Calculated properties

Calculations on KLiTiF6 (space group P312) with r2SCAN yield a maximum phonon wavenumber of 704 cm-1, a highest longitudinal-optic mode frequency at the Brillouin zone centre of 704 cm-1, an average phonon wavenumber of 283 cm-1, a first-moment Debye temperature of 543 K, a widest phononic band gap of 59 cm-1 and a zero-point energy of 52.7 meV atom⁻¹.
With vdW-DF-cx, we obtain for HfTi3Zn4 (space group I4/mmm) a mean atomic volume of 15.4 Å³ per atom.
Calculations on BaCa3Cu (space group Pm-3m) with r2SCAN yield a shear modulus of 13.3 GPa, a modulus of elasticity of 32.7 GPa, a Poisson's ratio ν of 0.23, a crystal density of 2.67 g/cc, a B of 20.1 GPa and an elastic anisotropy index Aᵁ of 0.20.
With r2SCAN, we obtain for InAlSn (space group Pm) a mean atomic volume of 26.1 Å³ per atom.
With r2SCAN with HSE06 band edges, we obtain for a PdBi2 contact on diamond(111) (remark: this method failed its lab check) a Schottky barrier to the conduction band of 4.25 eV and a Schottky barrier to the valence band of 1.05 eV.
With DD-RSH-CAM, we obtain for antisite tantalum on the scandium sublattice in wolframite-type ScTaO4 (space group P2/c) a no-phonon line energy for hole trapping by the defect in charge state +1 of 5.12 eV, a reorganization energy for hole capture by the q = +1 defect of 1.02 eV, a mean phonon energy of the q → q + 1 hole-capture transition with q = +1 of 92 meV, a lower limit on the Huang–Rhys factor for hole capture by a center of charge +1 of 11.1, a classical barrier ΔEb for non-radiative hole capture in the +1 charge state of 4.14 eV and a vertical emission energy for radiative hole capture by the +1 state of 4.11 eV.
Calculations on a (10-1)-oriented surface of Ba2YAlO5 (space group P21/c) (terminated by half a plane of Ba, with Ba, O, O, YO2, Al2O2, YO2, O, O, Ba and 2 Ba beneath) with r2SCAN yield a Δz of surface Ba (positive away from the slab center) of -0.19 Å.
Calculations on CCl3F3Si (space group C2/m) (ε = +2.4% along [100], all other strain components zero) with rVV10 yield a reciprocal of the direction-averaged inverse hole effective mass of 2.492 m_0, an E_strained − E_unstrained of 0.664 meV atom⁻¹ and a uniaxial tensile stress (negative in compression) of 0.421 GPa.